Computed values

According to PBE, Cr2Zn9Si3 in P-3m1 has a magnetic moment per formula unit of 0.01 μB.